First-principles data

DFT-r2SCAN run on monoclinic NiCoRh2Mo4 [P21/m], 2:2 superlattice finished: mean atomic volume = 13.7 Å³/atom
DFT-r2SCAN run on orthorhombic AuScGe [Pnma] finished: real part ε1 of the complex permittivity for 633 nm light = 9.8, imaginary part of the dielectric constant at a wavelength of 633 nm = 27